r²SCAN run on V2ZnC (R3m) finished: energy above hull (E_hull) = 29 meV/atom, atomisation energy per atom = 5.02 eV/atom, DOS(EF) = 0.43 per eV per atom, Sommerfeld parameter γ from the bare DOS at EF = 4.04 mJ/(mol K²), D_calc = 6.30 g/cc
r²SCAN run on Ti5NbSn2 (I4/mmm) finished: energy above hull (E_hull) = 40 meV/atom, atomisation energy per atom = 4.86 eV/atom, DOS(EF) = 0.71 per eV per atom, Sommerfeld parameter γ from the bare DOS at EF = 13.44 mJ/(mol K²), D_calc = 6.56 g/cc, heat of formation with spin-orbit effects included = -0.312 eV/atom
r²SCAN run on Y4Ni10Ga21 (C2/m) finished: energy above hull (E_hull) = 18 meV/atom, atomisation energy per atom = 4.03 eV/atom, DOS(EF) = 0.28 per eV per atom, Sommerfeld parameter γ from the bare DOS at EF = 23.5 mJ/(mol K²), D_calc = 7.56 g/cc
r²SCAN run on ZnGa7 (Fm-3m) finished: energy above hull (E_hull) = 135 meV/atom, atomisation energy per atom = 2.53 eV/atom, DOS(EF) = 0.33 per eV per atom, Sommerfeld parameter γ from the bare DOS at EF = 6.32 mJ/(mol K²), D_calc = 6.61 g/cc
r²SCAN+rVV10 run on SrP15 (P-1) finished: energy above hull (E_hull) = 38 meV/atom, atomisation energy per atom = 3.62 eV/atom, DOS(EF) = 0.30 per eV per atom, Sommerfeld parameter γ from the bare DOS at EF = 11.4 mJ/(mol K²), D_calc = 2.71 g/cc
r²SCAN run on Ca2Pd2Si (Fdd2) finished: energy above hull (E_hull) = 0.0 meV/atom, atomisation energy per atom = 4.24 eV/atom, DOS(EF) = 0.25 per eV per atom, Sommerfeld parameter γ from the bare DOS at EF = 3.00 mJ/(mol K²), D_calc = 5.08 g/cc
r²SCAN run on La8CoAu2 (C2/m) finished: energy above hull (E_hull) = 48 meV/atom, atomisation energy per atom = 4.23 eV/atom, DOS(EF) = 0.98 per eV per atom, Sommerfeld parameter γ from the bare DOS at EF = 25.3 mJ/(mol K²), D_calc = 7.24 g/cc, heat of formation with spin-orbit effects included = -0.331 eV/atom
r²SCAN run on SrCaAu (I4mm) finished: energy above hull (E_hull) = 67 meV/atom, atomisation energy per atom = 2.99 eV/atom, DOS(EF) = 0.73 per eV per atom, Sommerfeld parameter γ from the bare DOS at EF = 5.19 mJ/(mol K²), D_calc = 5.53 g/cc, heat of formation with spin-orbit effects included = -0.561 eV/atom
r²SCAN run on TiFePt3 (C2/c) finished: energy above hull (E_hull) = 72 meV/atom, atomisation energy per atom = 5.95 eV/atom, DOS(EF) = 0.67 per eV per atom, Sommerfeld parameter γ from the bare DOS at EF = 7.90 mJ/(mol K²), D_calc = 15.51 g/cc, heat of formation with spin-orbit effects included = -0.659 eV/atom
r²SCAN run on Yb3CoSn6 (Cmcm) finished: energy above hull (E_hull) = 0.0 meV/atom, atomisation energy per atom = 3.52 eV/atom, DOS(EF) = 0.55 per eV per atom, Sommerfeld parameter γ from the bare DOS at EF = 13.0 mJ/(mol K²), D_calc = 8.84 g/cc, heat of formation with spin-orbit effects included = -0.494 eV/atom
r²SCAN run on ZrNi4Ga3 (R-3m) finished: energy above hull (E_hull) = 72 meV/atom, atomisation energy per atom = 4.53 eV/atom, DOS(EF) = 0.62 per eV per atom, Sommerfeld parameter γ from the bare DOS at EF = 11.76 mJ/(mol K²), D_calc = 8.35 g/cc
r²SCAN run on Ag7AuF12 (Immm) finished: energy above hull (E_hull) = 60 meV/atom, atomisation energy per atom = 2.90 eV/atom, DOS(EF) = 0.20 per eV per atom, Sommerfeld parameter γ from the bare DOS at EF = 9.4 mJ/(mol K²), D_calc = 6.35 g/cc, heat of formation with spin-orbit effects included = -1.199 eV/atom